DFT results

Crystal & Symmetry & Method & Incompressibility [GPa] \\
\hline
Ba1 Ir4 Sc4 & P4/nmm & DFT (r2SCAN) & 52 \\
Ag2 Ca3 Ga9 & Immm & DFT (r2SCAN) & 66 \\
Ca1 O4 Sn1 Zn1 & Imma & DFT (r2SCAN) & 135 \\
La2Cu2AsO2S & P4mm & DFT (r2SCAN) & 84 \\
NiIr3 & Pmmm & DFT (r2SCAN) & 330 \\
gamma-selenium dioxide & - & r2SCAN+rVV10 & 32 \\
beta-NaS & P63/mmc & DFT (LDA) & 32 \\
Ba2Mg2Bi2O & P63/mmc & DFT (PBEsol) & 40 \\
Ag2 Ni1 O4 Pd1 & P2/m & r2SCAN+U & 147 \\
YZr3Al8 & R3m & DFT (r2SCAN) & 110 \\
La2 O3 S1 Sr1 & R3m & DFT (r2SCAN) & 96 \\
ordered DySe0.5S0.5 & R3m & r2SCAN+rVV10 & 97 \\
ScRhGa & P-62m & DFT (r2SCAN) & 131 \\
Ni5 Ti3 & P4/mmm & DFT (r2SCAN) & 187 \\
Ga3 Pd1 Sc2 & P3m1 & DFT (PBEsol) & 89 \\
Nb1 Ni2 Sc1 Sn2 & I-42d & r2SCAN+rVV10 & 135 \\